Simulation summary

crystal; space group; functional; remark; result
Ce6Pd13Cd4 intermetallic; Im-3m, no. 229; r2SCAN meta-GGA; -; volume of the unit cell (Z = 2) 948.5 Å³
zinc selenide; -; PET-OMAD-S (machine-learned potential); -; "volume of the unit cell (8 atoms) 179.0 Å³; volume per atom 22.38 Å³"
CaCdMg4Cu4 intermetallic; P-1, no. 2; HSE06 hybrid DFT; -; "volume of the unit cell 197.1 Å³; number of formula units Z 1"
vanadium thallium fluoride VTl2F4; I4/mmm, no. 139; PET-OMat-S (machine-learned potential); -; "volume of the unit cell (14 atoms) 255.4 Å³; volume per atom 18.24 Å³"
Si7Ge; Cm; DFT (PBEsol); -; "volume of the unit cell 325.3 Å³; number of atoms in the cell 16"
potassium nickel oxide KNiO2; I-42d, no. 122; r2SCAN meta-GGA; -; "volume of the unit cell 235.8 Å³; number of atoms in the cell 16; volume per atom 14.74 Å³"
TaNaOCl4; C2, no. 5; r2SCAN+rVV10; -; volume of the unit cell (14 atoms) 311.5 Å³
RuNiSi; F-43m; DFT (PBEsol); -; "volume of the unit cell 162.2 Å³; number of atoms in the cell 12; volume per atom 13.51 Å³"
SnGeTe2; P4/mmm; PET-OMat-S (machine-learned potential); -; "volume of the unit cell 120.2 Å³; number of formula units Z 1; volume per atom 30.06 Å³"
thorium cobalt arsenide ThCo2As2; I4/mmm, no. 139; r2SCAN meta-GGA; -; volume of the unit cell (10 atoms) 166.5 Å³
cadmium zinc telluride Cd2ZnTe3; P3m1, no. 156; DFT (PBEsol); -; "volume of the unit cell (6 atoms) 192.1 Å³; volume per atom 32.02 Å³"
ZrTi intermetallic; Pmma, no. 51; r2SCAN meta-GGA; -; "volume of the unit cell 82.16 Å³; number of formula units Z 2"
scandium platinum silicide ScPtSi; I4_1md, no. 109; MACE-MPA-0 (machine-learned potential); -; "volume of the unit cell (12 atoms) 218.5 Å³; volume per atom 18.21 Å³"
Sc3Ag2Ga4; C2/m; PET-OMAD-S (machine-learned potential); -; "volume of the unit cell 319.4 Å³; number of formula units Z 2"
Hf2PbN; P63/mmc; DFT (PBEsol); -; "volume of the unit cell (Z = 2) 135.2 Å³; volume per atom 16.90 Å³"
LaNiSn; P213; r2SCAN meta-GGA; -; "volume of the unit cell 292.7 Å³; number of formula units Z 4"
HfCo2Sn intermetallic; Pm-3m, no. 221; DFT-LDA; doubtful; "volume of the unit cell 229.8 Å³; number of atoms in the cell 16; volume per atom 14.36 Å³"
gallium aluminum nitride GaAlN2; R3m, no. 160; PET-OMAD-S+D3(BJ) (machine-learned potential); -; "volume of the unit cell (hexagonal axes) 128.9 Å³; number of formula units Z 3"
lithium lutetium fluoride; Pbcn, no. 60; r2SCAN meta-GGA; -; "volume of the unit cell 413.5 Å³; number of formula units Z 4"
Hf2Sn intermetallic; I4/mmm, no. 139; HSE06 hybrid DFT; -; "volume of the unit cell 130.6 Å³; number of formula units Z 2"
Mn4SiC2As; P-6m2, no. 187; DFT (PBEsol); not the ground state; "volume of the unit cell (Z = 1) 83.98 Å³; volume per atom 10.50 Å³"
ZrZn3 intermetallic; P6_3/mmc, no. 194; r2SCAN meta-GGA; -; "volume of the unit cell (8 atoms) 128.1 Å³; volume per atom 16.01 Å³"
silver manganese titanium iodide AgMnTiI6; P312, no. 149; r2SCAN+U+rVV10; -; volume of the unit cell (Z = 1) 307.3 Å³
arsenic triselenide; Pnma, no. 62; r2SCAN+D3(BJ); -; "volume of the unit cell 493.7 Å³; number of formula units Z 4"